Task: estimate the r²SCAN shifted to the HSE06 gap result for PaPuN2Se (space group I4mm).
Answer: refractive index at long wavelengths 3.12, electronic permittivity 9.71, refractive index at 589 nm 3.83, birefringence at long wavelengths 0.169, birefringence at 589 nm 0.358 and onset of direct absorption at 1 per μm 1.73 eV